We ran Boltzmann equation in r2SCAN on MgIn2P12N22 (space group Pm) (temperature: 300) and found that its mean fractional phonon linewidth ⟨Γ/ω⟩ at room temperature from r²SCAN is 0.6 % and its Wigner coherence term as a fraction of the total lattice thermal conductivity at room temperature (r2SCAN, Boltzmann transport) is 1.52 %.

We ran r2SCAN meta-GGA on orthorhombic CuF₆FrGa (space group Imma, orthorhombic) and found that its absolute local spin moment on Cu including SOC is 0.77 μ_B.

When hexagonal AuBNb (space group P6̄2m, hexagonal) is calculated with GGA-PBEsol, the elastic stiffness constant C33 is 301.4 GPa, the elastic stiffness constant C44 is 128.9 GPa, the VRH Poisson's ratio is 0.327, the polycrystalline longitudinal elastic wave velocity v_l is 5.402 km/s, the polycrystalline shear wave velocity is 2.742 km/s and the θ_D from elastic constants is 386.8 K.

When tetragonal Cs₂HgS₂ (space group I4/mmm, tetragonal) is calculated with GGA-PBEsol, the enthalpy of formation is -0.9 eV atom⁻¹.

When ScTaCo2Sb2 (space group Pmn21) is calculated with HSE06 + spin-orbit coupling, the Seebeck tensor component S_aa at 600 K without doping is 473 μV/K, the Seebeck tensor component S_aa at 900 K without doping is 219 μV/K, the intrinsic b-axis thermopower at 600 K is -943 μV/K, the intrinsic b-axis thermopower at 900 K is -496 μV/K, the undoped c-axis Seebeck coefficient at 600 K is -161 μV/K and the undoped c-axis Seebeck coefficient at 900 K is -205 μV/K.

When HfCl2I2 (space group P2/c) is calculated with PET-OMat-S+D3(BJ) (machine-learned potential), the atomic volume is 34 Å3/atom.

We ran r2SCAN+rVV10 with HSE06 band edges on Im-3m Nb(100) on Fm-3m PbS(100) (remark: this method failed a lab check: a barrier's change between two metals on one substrate) and found that its p-SBH is 0.356 eV.

We ran r2SCAN+rVV10 on monoclinic As₂Ge₃P (space group C2/m, monoclinic) and found that its elastic stiffness constant C11 is 41.7 GPa, its elastic stiffness constant C12 is 31.3 GPa, its elastic stiffness constant C13 is 17.8 GPa, its elastic stiffness constant C22 is 144 GPa, its elastic stiffness constant C23 is 13.7 GPa and its elastic stiffness constant C33 is 99.4 GPa.

When hexagonal AsLiSr (space group P6̄m2, hexagonal) is calculated with PET-OMat-S (machine-learned potential), the incompressibility is 36 GPa.

When orthorhombic Ni₂YZn₅ (space group Immm, orthorhombic) is calculated with r2SCAN meta-GGA, the average Bader volume per Y atom is 16.1 Å3, the average Bader volume per Ni atom is 15.6 Å3 and the average Bader volume per Zn atom is 15.2 Å3.

We ran r2SCAN+rVV10 on tetragonal Cu₂I₄LiNa (space group I4̄2m, tetragonal) and found that its effective mass of holes in the a–b plane is 1.5 m_0 and its hole effective mass along c is 3.3 m_0.

We ran r2SCAN meta-GGA on monoclinic In₅Mg₅Pd₂ (space group C2/m, monoclinic) and found that its imaginary part of the interband dielectric function at 0.5 eV is 106, its imaginary part of the interband dielectric function at 0.75 eV is 63, its imaginary part of the interband dielectric function at 1 eV is 51, its imaginary part of the interband dielectric function at 1.25 eV is 38, its imaginary part of the interband dielectric function at 1.5 eV is 30 and its imaginary part of the interband dielectric function at 2 eV is 18.